Simulation summary

When In2S3SeZn (P1, #1) is calculated with r²SCAN+rVV10, the energy separation between the two highest valence bands is 0.05 eV.